DFT results

With PET-OMat-S (machine-learned potential), we obtain for WC-type ZrTe a volume of the unit cell of 48.47 Å³ and a number of formula units Z of 1.
With GGA-PBE, we obtain for SiO2 (P6222) a volume of the unit cell (9 atoms) of 125.7 Å³.
Calculations on Fr2Se2S (Cmc21) with r²SCAN yield a volume of the unit cell (Z = 4) of 816.4 Å³ and a volume per atom of 40.82 Å³.
With r²SCAN, we obtain for high-temperature La2WO6 a volume of the unit cell (54 atoms) of 814.9 Å³.
Calculations on Cs3SO4F (I4/mcm, no. 140) with SevenNet-0 (machine-learned potential) yield a volume of the unit cell (36 atoms) of 804.4 Å³ and a volume per atom of 22.34 Å³.
With PET-OMat-S+D3(BJ) (machine-learned potential), we obtain for LiGaS2 (Cm, no. 8) a volume of the unit cell (Z = 2) of 155.3 Å³.
With SevenNet-l3i5 (machine-learned potential), we obtain for Hf3TiO8 (I-42m) a volume of the unit cell (24 atoms) of 265.2 Å³.
Calculations on Sr2AsF (Cmcm) with r²SCAN yield a volume of the unit cell of 415.2 Å³ and a number of atoms in the cell of 16.
Calculations on monoclinic NaSbS2 with vdW-DF-cx yield a volume of the unit cell (16 atoms) of 376.8 Å³.
With r²SCAN, we obtain for Li2TlSbO4 (I-42m, no. 121) a volume of the unit cell of 229.6 Å³, a number of atoms in the cell of 16 and a volume per atom of 14.35 Å³.
With r²SCAN+rVV10, we obtain for Mg2CoSe3 (P-3m1, no. 164) a volume of the unit cell (6 atoms) of 115.8 Å³ and a volume per atom of 19.30 Å³.
With MACE-MPA-0+D3(BJ) (machine-learned potential), we obtain for LiNbOsPb (F-43m, no. 216) a volume of the unit cell (Z = 4) of 258.9 Å³.
With rigid-ion Morse (force field), we obtain for CuScO2 (C2/m, no. 12) a volume of the unit cell of 101.8 Å³ and a number of atoms in the cell of 8.
With r²SCAN, we obtain for MgNi3O7 (P63, no. 173) a volume of the unit cell (44 atoms) of 438.2 Å³.
Calculations on ScRe2 (P63/mmc) with r²SCAN yield a volume of the unit cell (Z = 4) of 205.7 Å³.
Calculations on CuPdSe4 (P2/c, no. 13) with r²SCAN yield a volume of the unit cell (12 atoms) of 246.4 Å³ and a volume per atom of 20.53 Å³.
With PET-OMat-S (machine-learned potential), we obtain for beta-LiAl (Fd-3m, no. 227) a volume of the unit cell (Z = 8) of 254.7 Å³.
Calculations on Na3BiCdO5 (P-1) with r²SCAN yield a volume of the unit cell (Z = 2) of 258.8 Å³.
With r²SCAN, we obtain for CaIrInH6 (F-43m) a volume of the unit cell of 431.3 Å³ and a number of atoms in the cell of 36.
With MACE-MPA-0 (machine-learned potential), we obtain for Zn2CuAg12 (Immm, no. 71) a volume of the unit cell (Z = 2) of 516.7 Å³ and a volume per atom of 17.22 Å³.
With GGA-PBE, we obtain for AlN a volume of the unit cell (4 atoms) of 42.67 Å³.
Calculations on Sc3UCo6Ge2 (P3m1, no. 156) with PBEsol+SOC yield a volume of the unit cell (Z = 1) of 164.1 Å³.
Calculations on Ba2CaLaTe4 (P2/m, no. 10) with HSE12s yield a volume of the unit cell of 302.2 Å³ and a number of atoms in the cell of 8.
Calculations on ZrAuAl2 (P4/mmm, no. 123) with LDA yield a volume of the unit cell (Z = 1) of 66.90 Å³.
Calculations on Hf2Te (I4/mmm, no. 139) with HSE yield a volume of the unit cell of 130.5 Å³ and a number of formula units Z of 2.
Calculations on Ba2MgSb2 (P-3m1, no. 164) with GGA-PBEsol yield a volume of the unit cell of 188.3 Å³, a number of atoms in the cell of 5 and a volume per atom of 37.66 Å³.
With PET-OMAD-S (machine-learned potential), we obtain for HfSnS4 (P21, no. 4) a volume of the unit cell of 253.6 Å³ and a number of formula units Z of 2.
Calculations on LiFeF6 (R-3, no. 148) with HSE yield a volume of the unit cell (hexagonal axes) of 295.7 Å³ and a number of atoms in the cell of 24.
Calculations on Sr2Au6Ge (Fm-3m, no. 225) with r²SCAN yield a volume of the unit cell (36 atoms) of 808.4 Å³ and a volume per atom of 22.45 Å³.
Calculations on LiAuSn (P63/mmc, no. 194) with r²SCAN yield a volume of the unit cell (Z = 2) of 115.9 Å³.
Calculations on La3Ti2N3O4 (I-4m2, no. 119) with PET-OMAD-S (machine-learned potential) yield a volume of the unit cell of 314.8 Å³, a number of atoms in the cell of 24 and a volume per atom of 13.12 Å³.
Calculations on cubic Laves phase GdAl2 with RPBE yield a volume of the unit cell of 508.6 Å³ and a number of atoms in the cell of 24.